With DFT (r2SCAN), we obtain for TiHg$_7$Cs$_8$H$_8$F$_{48}$ [No. 8] a magnetic moment of 0.00 μB per formula unit.

Calculations on SrCaO2 [I41/amd] with hybrid DFT (HSE06) yield a magnetic moment of 0.00 μB per formula unit.

Calculations on GaCaP [No. 62] with DFT (r2SCAN) yield a magnetic moment of 0.00 μB per formula unit.

With DFT (r2SCAN), we obtain for Cu2GeSeS2 [Cmc21] a magnetic moment of 0.00 μB per formula unit.

Calculations on Zr$_3$KO$_2$N$_2$ [No. 186] with DFT (r2SCAN) yield a magnetic moment of 0.00 μB per formula unit.

Calculations on PuRb$_4$O$_4$ [No. 12] with r2SCAN+rVV10 yield a magnetic moment of 0.00 μB per formula unit.

With DFT (r2SCAN), we obtain for ZrS$_3$C$_2$N$_2$ [No. 2] a magnetic moment of 0.00 μB per formula unit.

With DFT (r2SCAN), we obtain for VY$_3$O$_6$ [No. 148] (remark: the magnetic order is undecided) a magnetic moment of 2.0 μB per formula unit.

Calculations on SnCr$_2$PbO$_6$ [No. 99] with DFT-LDA (remark: another spin order may be lower) yield a magnetic moment of 4.0 μB per formula unit.

With hybrid DFT (HSE06), we obtain for MoWNb$_2$O$_8$ [No. 65] (remark: another spin order may be lower) a magnetic moment of 1.96 μB per formula unit.

Calculations on Ga$_3$NbB$_2$ [No. 13] with DFT (r2SCAN) yield a magnetic moment of 0.00 μB per formula unit.

With DFT (r2SCAN), we obtain for IrMo$_2$ZrSi$_4$ [No. 6] (remark: another spin order may be lower) a magnetic moment of 0.85 μB per formula unit.

Calculations on W$_2$ThYN$_6$ [No. 44] with DFT (PBE) yield a magnetic moment of 0.00 μB per formula unit.

Calculations on NiFe$_2$ [No. 139] with DFT (PBEsol) yield a magnetic moment of 5.59 μB per formula unit.

Calculations on Tl2CuPS4 [C222] with rev-vdW-DF2 yield a magnetic moment of 0.00 μB per formula unit.

Calculations on CoBa$_2$H$_5$ [No. 107] with DFT (r2SCAN) yield a magnetic moment of 0.00 μB per formula unit.

With DFT (r2SCAN), we obtain for InAg$_3$F$_6$ [No. 14] a magnetic moment of 0.00 μB per formula unit.

Calculations on cesium manganese chloride [No. 166] with DFT (PBEsol) (remark: not the ground state) yield a magnetic moment of 5.0 μB per formula unit.

Calculations on ScAs$_3$Se$_6$ [No. 174] with r2SCAN+rVV10 yield a magnetic moment of 0.00 μB per formula unit.

Calculations on VRuAg$_2$O$_6$ [No. 148] with r2SCAN+U yield a magnetic moment of 0.00 μB per formula unit.

With DFT (r2SCAN), we obtain for barium metatantalate [No. 74] a magnetic moment of 0.00 μB per formula unit.

Calculations on CuOsF6 [P-1] with r2SCAN+U yield a magnetic moment of 0.00 μB per formula unit.

With DFT-LDA, we obtain for Au$_4$V [No. 12] a magnetic moment of 0.00 μB per formula unit.

Calculations on AmNpBa$_2$O$_6$ [No. 225] with DFT (r2SCAN) yield a magnetic moment of 0.00 μB per formula unit.

With r2SCANh, we obtain for Bi$_2$PbAg$_2$Te$_2$ [No. 166] a magnetic moment of 0.00 μB per formula unit.

With HSEsol, we obtain for chromium tribromide [No. 148] a magnetic moment of 3.0 μB per formula unit.

Calculations on Al$_2$FeRu [No. 123] with optB86b-vdW (remark: doubtful; other calculations of this phase find no net moment) yield a magnetic moment of 0.84 μB per formula unit.

With r2SCAN+rVV10, we obtain for Ga$_2$Ca [No. 194] a magnetic moment of 0.00 μB per formula unit.

With DFT (r2SCAN), we obtain for InPdCe [No. 189] a magnetic moment of 0.00 μB per formula unit.

Calculations on Ti3GeO7 [P21/m] with DFT (r2SCAN) yield a magnetic moment of 0.00 μB per formula unit.

Calculations on CsP$_2$ [No. 11] with DFT (PBEsol) yield a magnetic moment of 0.00 μB per formula unit.

With DFT (r2SCAN), we obtain for Al$_2$ZnSrGe [No. 107] a magnetic moment of 0.00 μB per formula unit.